Calculated properties

antifluorite Li2Se (Fm-3m) was studied in r2SCANh, where its calculated energy gap equals 4.0 eV.